First-principles data

1. Al2InTe3 (C2/m): HSE06+D3(BJ) conventional cell volume (Z = 4) 735.2 Å³
2. Ni2FeMn (I-4m2): MACE-MPA-0 (machine-learned potential) (remark: not the ground state) volume of the unit cell (8 atoms) 93.12 Å³
3. IrCo7MnZr3 (R3m): r2SCAN unit-cell volume (hexagonal axes, 36 atoms) 500.8 Å³, volume per atom 13.91 Å³
4. BiKO3 (P6322): r2SCAN+rVV10 unit cell volume 338.4 Å³, number of formula units Z 4